Simulation summary

compound, space group, system, method, result
Al2Bi2BaO7, R32, -2% uniaxial deformation along [0001], r²SCAN-L, "energy relative to the unstrained cell 1.765 meV/atom; uniaxial stress, positive in tension -1.360 GPa"
D022 Al3V, -, ε_biax = +1% in the (110) plane, HISS, "energy relative to the unstrained cell 3.113 meV/atom; mean in-plane stress, positive in tension 3.433 GPa"
AlB2P2As, Imm2, ε_biax = +0.5% in the (100) plane, GGA-PBEsol, "energy relative to the unstrained cell 0.670 meV/atom; mean in-plane stress, positive in tension 1.491 GPa"
TiGeO4, I-4m2, ε_biax = -2% in the (001) plane, GGA-PBEsol, "energy relative to the unstrained cell 8.459 meV/atom; mean in-plane stress, positive in tension -6.101 GPa"
KLaSn2O6, P4/mmm, +1.2% uniaxial strain along [100], vdW-DF-cx, "energy relative to the unstrained cell 1.558 meV/atom; uniaxial stress, positive in tension 2.925 GPa"
GaHg2AgTe4, I-42m, "+2.4% (001) biaxial strain, out-of-plane dimension fixed", BEEF-vdW, "energy relative to the unstrained cell 8.003 meV/atom; mean in-plane stress, positive in tension 1.464 GPa"
NbYSe4, C2/c, ε_biax = +1% in the (010) plane, r²SCAN, "energy relative to the unstrained cell 1.938 meV/atom; mean in-plane stress, positive in tension 1.247 GPa"
SrO2, Cmcm, -1% uniaxial deformation along [100], GAM, "energy relative to the unstrained cell 0.176 meV/atom; uniaxial stress, positive in tension -0.164 GPa"
ordered In1.5Al0.5O3, P-6m2, +1.6% uniaxial deformation along [11-20], MACE-MPA-0 (machine-learned potential), "energy relative to the unstrained cell 1.370 meV/atom; uniaxial stress, positive in tension 2.147 GPa"
Ge5Si, I-4m2, ε_biax = +1.6% in the (001) plane, PET-MAD-S 1.6 (machine-learned potential), "energy relative to the unstrained cell 3.826 meV/atom; mean in-plane stress, positive in tension 1.678 GPa"
rhombohedral TiBaO3, R3m, ε_biax = +2.4% in the (0001) plane, r²SCAN+rVV10, "energy relative to the unstrained cell 14.60 meV/atom; mean in-plane stress, positive in tension 7.136 GPa"
NbYO4, I41/amd, +1.5% [100]/[001] shear strain, GGA-PBEsol, energy relative to the unstrained cell 0.307 meV/atom; shear stress 0.455 GPa